Computed values

* Ca8AgAu2 (Cm, No. 8): r2SCAN Vzz(Ag) 4.55 ×10²¹ V/m², electric field gradient asymmetry η at the silver nucleus 0.70
* Cr4GaC2As (P-6m2, No. 187): r2SCAN Vzz(As) -11.9 ×10²¹ V/m², electric field gradient asymmetry η at the arsenic nucleus 0.00, As NQCC (absolute value) 89.5 MHz, highest zero-field quadrupole resonance frequency of the As nuclei 44.7 MHz
* Na2ReN3 (Cmc21): r2SCAN Vzz(Na) 0.63 ×10²¹ V/m², electric field gradient asymmetry η at the sodium nucleus 0.79, Na NQCC (absolute value) 1.59 MHz, highest zero-field quadrupole resonance frequency of the Na nuclei 0.872 MHz, Vzz(Re) 18.0 ×10²¹ V/m², electric field gradient asymmetry η at the rhenium nucleus 0.38
* BaDy2CoO5 (Pnma, No. 62): r²SCAN+U Vzz(Ba) 10.5 ×10²¹ V/m², electric field gradient asymmetry η at the barium nucleus 0.02, Ba NQCC (absolute value) 59.9 MHz, highest zero-field quadrupole resonance frequency of the Ba nuclei 30.0 MHz, Vzz(Co) 9.60 ×10²¹ V/m², electric field gradient asymmetry η at the cobalt nucleus 0.54
* C15H8Cl5NO (P-1, No. 2): r²SCAN+rVV10 Vzz(O) 17.2 ×10²¹ V/m², electric field gradient asymmetry η at the oxygen nucleus 0.73, O NQCC (absolute value) 10.7 MHz, highest zero-field quadrupole resonance frequency of the O nuclei 2.95 MHz, Vzz(N) -8.12 ×10²¹ V/m², electric field gradient asymmetry η at the nitrogen nucleus 0.09
* Ni9Ge2As (P4/mmm, No. 123): r2SCAN Vzz(Ge) -0.21 ×10²¹ V/m², electric field gradient asymmetry η at the germanium nucleus 0.00, Ge NQCC (absolute value) 0.973 MHz, highest zero-field quadrupole resonance frequency of the Ge nuclei 0.162 MHz, Vzz(As) 0.86 ×10²¹ V/m², electric field gradient asymmetry η at the arsenic nucleus 0.00
* KLu5S8 (C2/m, No. 12): r²SCAN+rVV10 Vzz(K) -1.55 ×10²¹ V/m², electric field gradient asymmetry η at the potassium nucleus 0.49, K NQCC (absolute value) 2.27 MHz, highest zero-field quadrupole resonance frequency of the K nuclei 1.18 MHz
* YWN3 (Cmcm, No. 63): r2SCAN Vzz(Y) -5.79 ×10²¹ V/m², electric field gradient asymmetry η at the yttrium nucleus 0.12, Vzz(W) -28.6 ×10²¹ V/m², electric field gradient asymmetry η at the tungsten nucleus 0.33
* PuRhAsH (P4/nmm, No. 129): r2SCAN Vzz(H) -0.13 ×10²¹ V/m², electric field gradient asymmetry η at the hydrogen nucleus 0.25, H NQCC (absolute value) 0.0088 MHz, highest zero-field quadrupole resonance frequency of the H nuclei 0.0071 MHz
* RbLaTiS4 (P21/m, No. 11): r²SCAN+rVV10 Vzz(Rb) 1.93 ×10²¹ V/m², electric field gradient asymmetry η at the rubidium nucleus 0.34, Rb NQCC (absolute value) 6.23 MHz, highest zero-field quadrupole resonance frequency of the Rb nuclei 3.17 MHz, Vzz(La) 9.88 ×10²¹ V/m², electric field gradient asymmetry η at the lanthanum nucleus 0.47
* NaBiMoO4(SO4) (I-4): r2SCAN Vzz(S) 0.80 ×10²¹ V/m², electric field gradient asymmetry η at the sulfur nucleus 0.00, S NQCC (absolute value) 1.35 MHz, highest zero-field quadrupole resonance frequency of the S nuclei 0.673 MHz
* Zr2TiRh2In3 (Amm2, No. 38): r2SCAN Vzz(Zr) 7.83 ×10²¹ V/m², electric field gradient asymmetry η at the zirconium nucleus 0.20, Zr NQCC (absolute value) 33.3 MHz, highest zero-field quadrupole resonance frequency of the Zr nuclei 9.92 MHz, Vzz(Ti) 3.42 ×10²¹ V/m², electric field gradient asymmetry η at the titanium nucleus 0.37
* K2TlCdBr6 (P21/c): r²SCAN+rVV10 Vzz(K) -0.67 ×10²¹ V/m², electric field gradient asymmetry η at the potassium nucleus 0.35, K NQCC (absolute value) 0.973 MHz, highest zero-field quadrupole resonance frequency of the K nuclei 0.496 MHz, Vzz(Tl) 3.43 ×10²¹ V/m², electric field gradient asymmetry η at the thallium nucleus 0.15
* SrPuO2(SeO3)2 (P-1, No. 2): r²SCAN+U Vzz(Sr) 6.68 ×10²¹ V/m², electric field gradient asymmetry η at the strontium nucleus 0.75, Sr NQCC (absolute value) 49.2 MHz, highest zero-field quadrupole resonance frequency of the Sr nuclei 7.82 MHz
* ScCu5 (P6/mmm, No. 191): r2SCAN Vzz(Sc) 3.82 ×10²¹ V/m², electric field gradient asymmetry η at the scandium nucleus 0.00, Sc NQCC (absolute value) 20.3 MHz, highest zero-field quadrupole resonance frequency of the Sc nuclei 4.35 MHz
* YZrAs (P4/nmm, No. 129): r2SCAN Vzz(Y) -5.03 ×10²¹ V/m², electric field gradient asymmetry η at the yttrium nucleus 0.00, Vzz(Zr) 1.33 ×10²¹ V/m², electric field gradient asymmetry η at the zirconium nucleus 0.00, Zr NQCC (absolute value) 5.66 MHz, highest zero-field quadrupole resonance frequency of the Zr nuclei 1.70 MHz